DFT results

r²SCAN predicts that tetragonal TiGa$_2$Al$_3$ [P-4m2, tetragonal] has a volume of the unit cell (Z = 1) of 99.62 Å³ and a volume per atom of 16.60 Å³.

r²SCAN gives tetragonal NbSiAs [P4/nmm, tetragonal] a unit-cell volume (Z = 2) of 97.20 Å³.

SOGGA gives orthorhombic Nb$_2$VNi [Ama2, orthorhombic] a conventional cell volume (16 atoms) of 234.0 Å³ and a volume per atom of 14.63 Å³.

r²SCAN+rVV10 gives monoclinic HfTiSbSe$_6$ [P2/m, monoclinic] a volume of the unit cell of 450.0 Å³ and a number of formula units Z of 2.

r²SCAN+U gives tetragonal BaPrMn$_2$O$_5$ [P4/mmm, tetragonal] a unit cell volume (9 atoms) of 123.4 Å³.

PET-OMAD-S (machine-learned potential) gives tetragonal K$_4$InBr$_5$ [I4/m, tetragonal] a cell volume of 698.4 Å³, a number of formula units Z of 2 and a volume per atom of 34.92 Å³.

r²SCANh predicts that orthorhombic MgZnSnO$_4$ [Imma, orthorhombic] has a unit cell volume of 318.1 Å³ and a number of atoms in the cell of 28.

PBEsol gives wurtzite InP [P6$_3$mc, hexagonal] a unit cell volume of 101.3 Å³, a number of atoms in the cell of 4 and a volume per atom of 25.32 Å³.

PBEsol predicts that cubic MnZn$_3$Se$_4$ [P-43m, cubic] has a unit cell volume (Z = 1) of 180.2 Å³.

PBEsol gives monoclinic Fe$_2$Ni [C2/m, monoclinic] a cell volume V (6 atoms) of 66.70 Å³ and a volume per atom of 11.12 Å³.

MACE-MPA-0 (machine-learned potential) predicts that tetragonal Na$_2$NiO$_2$ [I4/mmm, tetragonal] (remark: doubtful: it relaxed to a cell whose proportions differ from the given one's by over 8%) has a cell volume (10 atoms) of 201.4 Å³ and a volume per atom of 20.14 Å³.

r²SCAN+D3(BJ)-ATM gives orthorhombic LiPTeO$_6$ [Imma, orthorhombic] a conventional cell volume (36 atoms) of 411.6 Å³.